r2SCAN+rVV10 predicts that Ba4O3 (No. 166) has a layer exfoliation energy of 68.2 meV Å⁻².

r2SCAN+rVV10 gives InGeTe (R-3m) a layer exfoliation energy of 16.0 meV Å⁻², an E_exfol/atom of 40 meV atom⁻¹ and a monolayer ionization energy of 5.36 eV.

r2SCAN+rVV10 predicts that PbMo2O5(SeO3)2 (P-1) has a layer exfoliation energy of 22.0 meV Å⁻², an E_exfol/atom of 49 meV atom⁻¹ and a monolayer ionization energy of 7.43 eV.